DFT results

- WZn₂O₄ [C2/c], W_{Zn} defect, in the growth limit that most favours this defect: r2SCAN with HSE06 band edges defect formation energy ΔHD,q (q = -4, EF = EV) 9.47 eV
- RbCl₂ [I4/mmm], ε_biax = +3% in the (110) plane, all other strains zero: hybrid DFT (HSE06) computed band gap 4.3 eV
- mikasaite (ferric sulphate), (0001) slab, Fe-terminated, with 3 O beneath, from the bulk band edges: r2SCAN+U surface EA 5.7 eV
- bismuth scandium oxide [R3c], N_{O} defect, in the growth limit that most favours this defect: r2SCAN with HSE06 band edges (remark: further charges may be stable) defect formation energy ΔHD,q (q = +3, EF = EV) 0.11 eV, defect formation energy ΔHD,q (q = +2, EF = EV) 1.84 eV, defect formation energy ΔHD,q (q = +1, EF = EV) 2.64 eV, defect formation energy ΔHD,q (q = 0, EF = EV) 3.77 eV, defect formation energy ΔHD,q (q = -1, EF = EV) 5.13 eV
- Zn2GaNO2 [Cmc21], Cd substituting for Ga, 1 in 6: hybrid DFT (HSE06) computed widest DOS gap near the Fermi level EF 1.004 eV, computed electronic gap between occupied and empty levels 0.830 eV, net spin magnetization integrated over the cell 1 μ_B, highest spin magnetic moment among all atomic sites 0.366 μ_B
- PdNi₂Se₄ [Cmmm]: DFT-LDA (remark: doubtful: it includes the strain energy of another functional's geometry) E_f -0.2 eV atom⁻¹
- AlIr₃La₂Si₄ [P4̄m2]: DFT (r2SCAN) mean La Bader volume 19.8 Å3, mean Ir Bader volume 24.3 Å3, mean Al Bader volume 7.8 Å3, mean Si Bader volume 14.9 Å3
- CrZnTeO₆ [P3̄1c]: hybrid DFT (HSE06) computed minimum direct energy gap 2.27 eV, computed fundamental gap including spin–orbit effects 2.21 eV
- Al₆PtSi₂ [P6̄2m]: DFT (r2SCAN) product of resistivity and electron mean free path along the least favourable axis 23.3 ×10⁻¹⁶ Ω m²
- MoTaTi [Cm]: DFT (r2SCAN) absorption cross section per unit volume of a small sphere in water from 400 to 700 nm 12 μm²/μm³, absorption cross section per unit volume of a small sphere in water from 700 to 1350 nm 4.2 μm²/μm³
- RaSiH₆ [R3̄m]: DFT (r2SCAN) magnitude of e²qQ/h at the H site 0.069 MHz, highest ν_NQR(H) 0.055 MHz
- Be₂Si₂As₃P [C2], C_{As} defect, on the 4c site with fractional coordinates (0.25, 0.26, 0.77): DD-RSH-CAM E(0/-) - E_VBM 0.05 eV, E_CBM - E(0/-) 1.60 eV